- Si: the Si(001) surface with 2 P, 1 Si and 1 H added, structure 9b8986: PBEsol energy difference ΔE with respect to the starting configuration -2.41 eV
- GaN: the GaN(10−10) surface with 1 O and 3 H added, structure d49e76: PBEsol energy difference ΔE with respect to the starting configuration -0.01 eV
- monoclinic-phase HfO2 after insertion of 1 carbon and 2 fluorine atoms (structure no. 485142): PBEsol energy difference ΔE with respect to the starting configuration -2.99 eV
- TiN: the TiN(001) surface with 1 Cl, 1 O and 1 H added, and 1 Ti removed, structure cb89a4: r2SCAN energy difference ΔE with respect to the starting configuration -1.14 eV
- SiO2: α-quartz with 1 Al, 1 C and 3 H added, and 2 Si removed, in charge state −1, structure b78c40: PBEsol energy difference ΔE with respect to the starting configuration -0.33 eV
- SiC: 4H-SiC with 1 C, 1 O and 1 P added, in charge state −1, structure b5d0fc: PBEsol energy difference ΔE with respect to the starting configuration -6.68 eV